{"formula": "orthorhombic Ba3NpN4", "sg": "#31", "xc": "DFT-HSE06", "computed band gap [eV]": 1.59}